First-principles data

formula; theory; remark; electronic dielectric constant; static dielectric constant
amorphous yttrium hafnium lanthanum oxynitride (Hf/(Y+Hf+La) = 0.38, La/(Y+Hf+La) = 0.23, N/(N+O) = 0.45); r²SCAN+rVV10; a learned potential made the glass; 5.29; 23.1